- Zr4Ta4N11 (space group C2/m, no. 12): r²SCAN, harmonic lowest optical phonon frequency ω_opt(Γ) in r2SCAN (< 0 if imaginary) 101 1/cm, r2SCAN wavenumber of the highest optical mode at Γ excluding the non-analytical term 842 1/cm, lowest wavenumber of the cell-doubling phonons calculated with r2SCAN (negative if imaginary) 57 1/cm, frequency of the leading phonon instability in r²SCAN (negative, 0 if no mode is unstable) 0 1/cm, maximum phonon frequency (r2SCAN) 848 1/cm, centre of gravity of the r²SCAN vibrational density of states 383 1/cm
- Ti2AlC MAX phase (space group P63/mmc, no. 194), element: Al: r²SCAN, harmonic lowest optical phonon frequency ω_opt(Γ) in r2SCAN (< 0 if imaginary) 99 1/cm, r2SCAN wavenumber of the highest optical mode at Γ excluding the non-analytical term 650 1/cm, lowest wavenumber of the cell-doubling phonons calculated with r2SCAN (negative if imaginary) 63 1/cm, frequency of the leading phonon instability in r²SCAN (negative, 0 if no mode is unstable) 0 1/cm, maximum phonon frequency (r2SCAN) 687 1/cm, centre of gravity of the r²SCAN vibrational density of states 352 1/cm
- antiperovskite Mg3AsN (space group Pm-3m, no. 221): r²SCAN, harmonic lowest optical phonon frequency ω_opt(Γ) in r2SCAN (< 0 if imaginary) 141 1/cm, r2SCAN wavenumber of the highest optical mode at Γ excluding the non-analytical term 560 1/cm, lowest wavenumber of the cell-doubling phonons calculated with r2SCAN (negative if imaginary) -49 1/cm, frequency of the leading phonon instability in r²SCAN (negative, 0 if no mode is unstable) -49 1/cm, maximum phonon frequency (r2SCAN) 630 1/cm
- Sc3GaN2 (space group P63/mmc, no. 194), element: Ga, at: M: r²SCAN, harmonic lowest optical phonon frequency ω_opt(Γ) in r2SCAN (< 0 if imaginary) 69 1/cm, r2SCAN wavenumber of the highest optical mode at Γ excluding the non-analytical term 563 1/cm, lowest wavenumber of the cell-doubling phonons calculated with r2SCAN (negative if imaginary) 33 1/cm, frequency of the leading phonon instability in r²SCAN (negative, 0 if no mode is unstable) 0 1/cm, maximum phonon frequency (r2SCAN) 577 1/cm, centre of gravity of the r²SCAN vibrational density of states 309 1/cm
- HgZnSeS (space group R3m), element: Hg: r²SCAN, harmonic lowest optical phonon frequency ω_opt(Γ) in r2SCAN (< 0 if imaginary) 34 1/cm, r2SCAN wavenumber of the highest optical mode at Γ excluding the non-analytical term 294 1/cm, lowest wavenumber of the cell-doubling phonons calculated with r2SCAN (negative if imaginary) 21 1/cm, frequency of the leading phonon instability in r²SCAN (negative, 0 if no mode is unstable) 0 1/cm, maximum phonon frequency (r2SCAN) 322 1/cm, centre of gravity of the r²SCAN vibrational density of states 151 1/cm
- Li2Cd3O4 (space group R-3m, no. 166): r²SCAN, harmonic lowest optical phonon frequency ω_opt(Γ) in r2SCAN (< 0 if imaginary) 75 1/cm, r2SCAN wavenumber of the highest optical mode at Γ excluding the non-analytical term 593 1/cm, lowest wavenumber of the cell-doubling phonons calculated with r2SCAN (negative if imaginary) 40 1/cm, frequency of the leading phonon instability in r²SCAN (negative, 0 if no mode is unstable) 0 1/cm, maximum phonon frequency (r2SCAN) 666 1/cm, centre of gravity of the r²SCAN vibrational density of states 291 1/cm